crystal  symmetry  case  functional  remark  calculated E_g [eV]
BaB2C2  I4/mcm  -  r²SCAN  -  0.1
rhabdophane-type SmPO4  P6_422  -  HSE  4f levels left out  7.1
ScGa2N3  Imm2  -  r²SCAN  -  0.9
Mg2SnHg3Se3Te3  Cm  on the lattice of Mg2ZnHg3Se3Te3  HSE  -  1.5